Calculated properties

PET-OMat-S+D3(BJ) (machine-learned potential) gives zinc blende gallium arsenide a cell volume of 183.7 Å³ and a number of formula units Z of 4.

rigid-ion Morse (force field) gives TiSiO4 [I-4] a cell volume (12 atoms) of 240.2 Å³ and a volume per atom of 20.02 Å³.

HSE06 gives FeScC₂ [Amm2] (remark: doubtful) a unit cell volume of 85.11 Å³ and a number of formula units Z of 2.

r2SCAN+rVV10 predicts that Fr₂IBr₅ [Fmmm] has a conventional cell volume of 1327 Å³, a number of formula units Z of 4 and a volume per atom of 41.47 Å³.

r2SCAN gives CuRh₅ [P4/mmm] a cell volume V of 80.43 Å³ and a number of atoms in the cell of 6.

LDA gives SiGe [P-6m2] a volume of the conventional unit cell of 83.67 Å³ and a number of formula units Z of 2.

SevenNet-0 (machine-learned potential) gives AlGaP₂ [R3m] a volume of the unit cell (hexagonal axes) of 255.5 Å³, a number of formula units Z of 3 and a volume per atom of 21.29 Å³.

PBEsol predicts that Hf₂NiFeO₆ [R3] has a cell volume V (hexagonal axes) of 335.8 Å³, a number of formula units Z of 3 and a volume per atom of 11.19 Å³.

PBEsol gives Nb2Pd3 [Immm] a cell volume V of 155.2 Å³, a number of atoms in the cell of 10 and a volume per atom of 15.52 Å³.

PBE gives baddeleyite titanium dioxide a unit cell volume (12 atoms) of 119.6 Å³.

PET-OMat-S (machine-learned potential) predicts that Ni₃Ta [Pm-3m] has a cell volume (Z = 1) of 49.57 Å³.

PET-MAD-S 1.6 (machine-learned potential) gives HgCs₂F₆ [Fm-3m] a volume of the conventional unit cell of 753.6 Å³ and a number of atoms in the cell of 36.

PBEsol gives In₂AgSc [Fm-3m] a volume of the conventional unit cell of 327.2 Å³ and a number of formula units Z of 4.

PBEsol gives Sb2Mn2O7 [Fd-3m] (remark: not the ground state) a cell volume V of 984.0 Å³, a number of atoms in the cell of 88 and a volume per atom of 11.18 Å³.

r2SCAN gives Ta₂EuK₂O₇ [I4/mmm] a volume of the conventional unit cell of 343.9 Å³, a number of atoms in the cell of 24 and a volume per atom of 14.33 Å³.

r2SCAN gives RhAl5 [P-62m] a unit cell volume (6 atoms) of 89.30 Å³.

PBE+D3 gives chalcopyrite lithium indium telluride [I-42d] a unit-cell volume (Z = 4) of 518.8 Å³.

PET-OMAD-S+D3(BJ) (machine-learned potential) predicts that PbSnP2 [R3m] has a cell volume (hexagonal axes, Z = 3) of 341.4 Å³ and a volume per atom of 28.45 Å³.

PBEsol predicts that Na2UO4 [Pbam] has a unit cell volume (14 atoms) of 193.8 Å³ and a volume per atom of 13.84 Å³.

PBE predicts that PtNiF₆ [R-3] has a unit-cell volume (hexagonal axes, 24 atoms) of 305.8 Å³.

r2SCAN+rVV10 predicts that PbSe (lead selenide) [P3m1] has a cell volume (2 atoms) of 61.39 Å³ and a volume per atom of 30.69 Å³.

MS-B86bl predicts that Zn₅Au [P-62m] has a volume of the conventional unit cell (6 atoms) of 87.45 Å³.

PBEsol predicts that Na3BrI2 [Immm] has a unit cell volume (Z = 2) of 367.0 Å³ and a volume per atom of 30.59 Å³.

MACE-MPA-0+D3(BJ) (machine-learned potential) gives monoclinic Ga2S3 [Cc] a cell volume of 434.6 Å³ and a number of formula units Z of 4.